Simulation summary

Formula, Space group, System, observed, Method, Remark, Result
"Au (100) deposited on CaO (100), fit 2", -, -, -, r2SCAN+rVV10 with HSE06 band edges, this method failed a lab check: a barrier's change between two metals on one substrate, electron barrier 3.18 eV; hole barrier 2.13 eV
SrMoS4, I41/a, -, -, r2SCAN meta-GGA, -, density 3.286 g/cm³; mean distance to the nearest neighbour 2.342 Å; lattice constant a 6.351 Å; lattice constant c 15.63 Å; mean distance from the S site to its first shell of neighbours 2.192 Å
alpha-La2WO6, -, "substitutional chlorine on the oxygen site (Cl(O)), site 2a at 0 0.45 0.54", -, r2SCAN with HSE06 band edges, further charges may be stable, emission width at 300 K (hole capture at charge 0) 0.65 eV
FeNi12As3, P4/mmm, -, -, r2SCAN meta-GGA, -, field gradient Vzz (Fe) 1.10 ×10²¹ V/m²; field gradient's asymmetry (Fe) 0.00
Yb3Ge5, "P-62m, hexagonal", -, -, r2SCAN meta-GGA, -, reflectance (450 nm) 53 %; reflectance (550 nm) 59 %; reflectance (633 nm) 49 %; reflectance (650 nm) 48 %
C8H14B2F8N2, "P2_1/c, monoclinic", -, -, r2SCAN+rVV10, -, "electrons per atom (filled shells, N 2p) 3.1; band centre from the valence band top (filled shells, N 2p) -5.74 eV; electrons per atom (filled shells, F 2p) 5.6; band centre from the valence band top (filled shells, F 2p) -2.16 eV"
amorphous Mg45Hf31Zr24 oxide, -, -, -, r2SCAN+rVV10, a learned potential made the glass, density 6.09 g/cm³
alpha-SnO, P4/nmm, no spin, "SnO (P4/nmm): band gap 0.7 eV (indirect, optical absorption)", r2SCAN+rVV10, -, computed band gap 0.00 eV
AgCrO4, P21/c, -, -, r2SCAN meta-GGA, -, magnetic moment 0.00 μB per atom
Zr2Co2Ni, "Immm, orthorhombic", +0.8% biaxial strain in the (001) plane, -, EAM (force field), -, "energy relative to the unstrained cell 1.277 meV/atom; mean in-plane stress, positive in tension 1.639 GPa"
BaCdSiS4, "Ama2, orthorhombic", -, -, r2SCAN+rVV10, -, volume 25.8 Å³ per atom
NiPdGe2, P21/m, -, -, PET-OMat-S (machine-learned potential), -, shear modulus (Hill average) 38.29 GPa; Young's modulus (Hill average) 104.0 GPa; Poisson's ratio (Hill average) 0.358; longitudinal speed of sound in a polycrystal 4.452 km/s; transverse speed of sound in a polycrystal 2.092 km/s; elastic Debye temperature 286.0 K
LiTlIrF6, "C2/c, monoclinic", -, -, HSE06 hybrid DFT, -, sizes of the largest moments within atomic spheres (Ir) 0.54 μB
Ca2SnBiN, P4/mmm, -, -, r2SCAN meta-GGA, -, interband ε2 (0.5 eV) 36; interband ε2 (0.75 eV) 38; interband ε2 (1 eV) 32; interband ε2 (1.25 eV) 27; interband ε2 (1.5 eV) 22; interband ε2 (2 eV) 16
Ta4Nb2C3As3, C2/c, -, -, r2SCAN meta-GGA, -, field gradient Vzz (Nb) 1.06 ×10²¹ V/m²; field gradient's asymmetry (Nb) 0.96; quadrupole coupling size (Nb) 8.18 MHz; highest NQR line (Nb) 1.25 MHz
SrIrGe, P4/nmm, -, -, r2SCAN+rVV10, -, volume 23.9 Å³ per atom
Nb5V, "C2/m, monoclinic", -, -, r2SCAN meta-GGA, -, density of states within about 0.2 eV of the Fermi level 1.490 states/eV per atom
Na2BrF8, "C2/m, monoclinic", -, -, r2SCAN shifted to the HSE06 gap, -, refractive index at long wavelengths 1.64; electronic permittivity 2.69; refractive index at 589 nm 1.68; birefringence at long wavelengths 0.170; birefringence at 589 nm 0.207; Abbe number 20
LaLuO3 (001)/ScNiSb (110), -, -, -, r2SCAN+rVV10, -, work of separation 2.15 J/m²; shortest distance across 1.95 Å; interface dipole -1.22 eV
Li3CeSb2, "P-3m1, trigonal", at 600 K, -, r2SCAN meta-GGA, -, frequency below which heat is carried in 100 nm grains (50%) 51 cm-1; frequency below which heat is carried in 100 nm grains (90%) 95 cm-1
double perovskite Sr2ZnWO6, "P2_1/c, monoclinic", "substitutional lanthanum on the strontium site (La(Sr)), in the growth that favours it most", -, r2SCAN with HSE06 band edges, "further charges may be stable; The perfect crystal gains by a distortion that a defect or a carrier set off in another calculation, so it is probably unstable at 0 K, and these numbers are for the undistorted form", formation energy with Fermi level at valence band top (charge +1) -3.23 eV; formation energy with Fermi level at valence band top (charge 0) 0.49 eV
SrCu2Sb2, "P4/nmm, tetragonal", -, -, r2SCAN meta-GGA, -, states at the Fermi level 0.30 per eV per atom
CrSBr (001)/hexagonal MoTe2 (0001), -, -, -, r2SCAN+rVV10, -, work of separation 0.221 J/m²; shortest distance across 3.70 Å; interface dipole 0.450 eV
Zn2FeSbO6, "R3, rhombohedral", -, -, r2SCAN+U, -, mean Bader charge (Zn) 1.36 e; mean Bader charge (Fe) 1.98 e; mean Bader charge (Sb) 3.05 e; mean Bader charge (O) -1.29 e
celecoxib form III (C17H14F3N3O2S), -, -, -, r2SCAN+rVV10, -, energy above hull 299 meV/atom; cohesive energy 5.01 eV/atom; density 1.62 g/cm³
Ag3Bi3SnSe8, "R-3m, rhombohedral", -, -, r2SCAN+rVV10, -, shear modulus 22.5 GPa; Young's modulus 59.6 GPa; Poisson ratio 0.32; density 7.38 g/cm³; hydrostatic bulk modulus 56.2 GPa; universal anisotropy index 0.35
La3Ag2Ga9, Immm, -, -, r2SCAN meta-GGA, -, "electrons per atom (filled shells, Ga 4s) 1.1; band centre from the Fermi level (filled shells, Ga 4s) -6.62 eV; electrons per atom (filled shells, Ga 4p) 2.1; band centre from the Fermi level (filled shells, Ga 4p) -3.23 eV"
Bi2GaS4Cl, "C2/m, monoclinic", at 1.5 GPa, -, GGA-PBEsol, doubtful: it relaxed to a cell whose proportions differ from the given one's by over 8%, computed band gap 1.18 eV
I41/amd Sn(110) on P6/mmm YCu5(11-21), -, -, -, r2SCAN+rVV10, -, work of separation 2.51 J/m²; shortest distance across 2.62 Å; contact potential 0.602 eV
Hf6C5, C2/m, -, -, r2SCAN meta-GGA, -, formation energy -1.04 eV per atom
ZnIn12Bi3, "P4/mmm, tetragonal", -, -, r2SCAN meta-GGA, -, mean Bader basin volume (Zn) 20.8 Å³; mean Bader basin volume (In) 26.4 Å³; mean Bader basin volume (Bi) 33.1 Å³
GdIr3B2, "P6/mmm, hexagonal", -, -, r2SCAN meta-GGA, -, absorption of a small sphere in water (400 to 700 nm) 11 μm²/μm³; absorption of a small sphere in water (700 to 1350 nm) 4.4 μm²/μm³